hybrid DFT (HSE06) run on LiBiS2 (R-3m) finished: computed smallest direct gap = 2.826 eV
hybrid DFT (HSE06) run on PbGeO4 (I-4) finished: computed band gap = 3.2 eV
DFT (PBEsol) run on Ga6P2As3Sb (P-4m2), on the lattice of In6P2As3Sb finished: lowest optical phonon at the zone centre (negative if imaginary) = 44.21 cm⁻¹
r²SCAN+rVV10 run on Re(0001) on Nb2C(0001) (anti-CdI2 structure) finished: work of separation = 5.50 J/m², work of adhesion (at most twice the metal's surface energy) = 5.50 J/m², contact angle = 44.5 degrees, spacing = 2.37 Å